r²SCAN run on Mg2Pt3Sb (R-3m, rhombohedral) finished: magnitude of CQ(Sb) = 82.2 MHz, maximum antimony nuclear quadrupole resonance (NQR) frequency = 24.7 MHz
r²SCAN run on YScTeO6 (P-31c, trigonal) finished: effective mass of holes in the a–b plane = 6.5 m₀, hole effective mass along the c axis = 4.8 m₀
GGA-PBEsol run on InAlSTe (Pm), -1% biaxial strain in the (001) plane finished: volume = 25 Å³/atom
r²SCAN run on Nd4FeOS6 (P63mc, hexagonal) finished: effective DOS Nv (T = 300 K) = 6.8e+20 cm⁻³, energy separation to the next valence band of the same spin = 0.00 eV, depth of the opposite-spin valence-band top below the VBM = 0.54 eV
r²SCAN run on Ba2ZnIn3Al4 (P-4m2) finished: mean Bader charge on barium atoms = 1.20 e, mean Bader charge on zinc atoms = -0.56 e, mean Bader charge on indium atoms = -1.06 e, mean Bader charge on aluminum atoms = 0.34 e
DD-RSH-CAM run on olivine-type Ca2SiSe4, Li_Ca defect, 4c site (0.23, 0.25, 0.48) (remark: further charges may be stable) finished: transition level ε(0/1+) measured from the VBM = 0.38 eV, transition level ε(0/1+) measured down from the CBM = 3.83 eV, transition level ε(1−/0) measured from the VBM = 0.92 eV, transition level ε(1−/0) measured down from the CBM = 3.29 eV
r²SCAN run on ZrNiB4 (Pbam, orthorhombic) finished: 400–700 nm absorption cross section per volume of a sphere in water in the small-particle limit = 15 μm²/μm³, 700–1350 nm absorption cross section per volume of a sphere in water in the small-particle limit = 6.3 μm²/μm³
r2SCAN + SOC run on KLi2As (Pmmn, orthorhombic), n-type conduction finished: S (900 K, doping 1e+18 cm⁻³) = -481 μV K⁻¹, S (900 K, doping 1e+19 cm⁻³) = -287 μV K⁻¹, S (900 K, doping 1e+20 cm⁻³) = -122 μV K⁻¹
HSE06 run on PtSnTe (Pca21), Br on Te's site (remark: further charges may be stable) finished: transition level ε(0/1+) measured from the VBM = 0.17 eV, transition level ε(0/1+) measured down from the CBM = 0.00 eV
HSE06 run on (C10H10N2)(C4O4) (P-1, triclinic) finished: calculated lowest direct bandgap = 3.27 eV, calculated Eg (with SOC) = 3.27 eV
r2SCAN+U run on Fe7(PO4)6 (P-1, triclinic) finished: mean Bader charge on iron atoms = 1.83 e, mean Bader charge on phosphorus atoms = 3.89 e, mean Bader charge on oxygen atoms = -1.51 e
r²SCAN run on Y4Ga6Al7 (Im-3m, cubic) finished: plasma energy = 4.24 eV, √⟨v_F²⟩ = 6.17 ×10⁵ m/s, resistivity–mean free path product (ρλ) = 18.8 ×10⁻¹⁶ Ω m²
r²SCAN run on YRu2SiP (I4mm, tetragonal) finished: Y 4d electron count per atom (filled states) = 2.0, yttrium 4d band centre (filled states only, Fermi level at zero) = -2.97 eV, Ru 4d electron count per atom (filled states) = 7.4, ruthenium 4d band centre (filled states only, Fermi level at zero) = -2.85 eV, Si 3p electron count per atom (filled states) = 2.7, silicon 3p band centre (filled states only, Fermi level at zero) = -4.04 eV
r²SCAN run on Sc3Co2In4 (P-6) finished: shortest Co–In bond length = 2.63 Å, shortest Sc–Co bond length = 2.69 Å, closest In–In contact distance = 2.87 Å
r²SCAN run on ZrNi2RuBe2 (Cmmm) finished: magnetic moment per atom = 0.0 Bohr magnetons per atom
M05 run on InAl2P3 (Imm2, orthorhombic) finished: calculated band-gap energy = 3.2 eV